* GaSc3AlN5 [P1]: GGA-PBEsol unit cell volume (10 atoms) 128.2 Å³
* BaPdAgZn [R3m]: r²SCAN unit cell volume (hexagonal axes) 297.6 Å³, number of atoms in the cell 12
* ScRuZn5 [P4/mmm]: HSE unit cell volume (Z = 1) 119.7 Å³
* SnAu2H8 [P-1]: rev-vdW-DF2 unit cell volume 125.3 Å³, number of atoms in the cell 11